r²SCAN run on Sr3Si8P14 (space group P21/c) finished: linear pressure coefficient of E_g = -25.1 meV/GPa, calculated band gap volume deformation potential = 1.40 eV, calculated direct-gap volume deformation potential a_V = 0.32 eV, inverse volume compressibility = 55.8 GPa
r²SCAN run on lanarkite-type lead oxymolybdate finished: linear pressure coefficient of E_g = -125 meV/GPa, calculated band gap volume deformation potential = 4.21 eV, calculated direct-gap volume deformation potential a_V = 1.59 eV, inverse volume compressibility = 33.6 GPa
r2SCAN+U run on ZnMnRuO6 (space group P42nm) finished: linear pressure coefficient of E_g = -5.9 meV/GPa, calculated band gap volume deformation potential = 1.20 eV, relative change in magnetic moment per unit volumetric strain, (dM/M)/(dV/V) = 1.26, inverse volume compressibility = 204 GPa
r²SCAN run on GaP2O6F (space group C2/c) finished: linear pressure coefficient of E_g = 155 meV/GPa, calculated band gap volume deformation potential = -8.75 eV, calculated direct-gap volume deformation potential a_V = -5.93 eV, inverse volume compressibility = 56.3 GPa